- orthorhombic YSi(010)/cubic BeS(110) stack: r²SCAN+rVV10 with HSE06 band edges (remark: this method failed a lab check: a barrier's change between two metals on one substrate) n-type Schottky barrier 0.76 eV, p-type Schottky barrier 3.32 eV
- cubic RuSe<sub>2</sub>, oxygen-on-selenium substitution (O<sub>Se</sub>), in the growth limit that most favours this defect: r²SCAN with HSE06 band edges (remark: further charges may be stable) defect formation energy at mid-gap 1.88 eV
- UBrF2 (space group Cmcm): r²SCAN+U c-axis hole effective mass 25 m_e, hole mass along the b-axis 27 m_e, hole mass along the a-axis 29 m_e
- CdO<sub>3</sub>Si (space group P2<sub>1</sub>/c): r²SCAN shifted to the HSE06 gap direct absorption onset at α = 1 μm⁻¹ 5.13 eV, computed excess of the optical onset over the energy gap 0.69 eV, direct absorption onset at α = 10 μm⁻¹ 6.09 eV, absorption coefficient at 589 nm from direct transitions 0.00 per μm, theoretical maximum power conversion efficiency of a 0.5 μm thick solar cell from direct absorption 0.0 %
- AgScSe<sub>5</sub>Zn<sub>3</sub> (space group P3m1): r²SCAN+rVV10 enthalpy of formation -0.99 eV/atom
- Al<sub>4</sub>PdTi<sub>3</sub> (space group P4/mmm), (103) surface plane: r2SCAN work function 4.36 eV
- Pr<sub>3</sub>Tl (space group Pm-3m): r2SCAN ⟨V<sub>Bader</sub>⟩(Pr) 28.6 Å^3, ⟨V<sub>Bader</sub>⟩(Tl) 41.4 Å^3
- BeGeN<sub>2</sub> (space group P-4m2), (001) surface plane: r2SCAN specific surface energy 2.59 J/m^2